At the DFT (r2SCAN) level, IrSiS in P21/c shows a conduction-band effective mass 2° off the bc-plane normal of 0.56 mₑ, an electron effective mass along [010] of 1.4 mₑ and an effective mass of electrons at an angle of 2° to the crystallographic c axis of 1.8 mₑ.
At the DFT (r2SCAN) level, Na2USnS4 in P2/m, No. 10 shows an electron effective mass along [010] of 3.6 mₑ and an electron effective mass along a of 15 mₑ.
At the r2SCAN+rVV10 level, Fr3GaO3 in C2/m, No. 12 shows an electron effective mass at 5° from [10−1] of 0.30 mₑ and a conduction-band effective mass normal to that direction of 0.25 mₑ.
According to r2SCAN+rVV10, HgGeBr2 in R3m, No. 160 has an electron eff. mass (ab plane) of 0.28 mₑ and an electron effective mass along the c axis of 0.66 mₑ.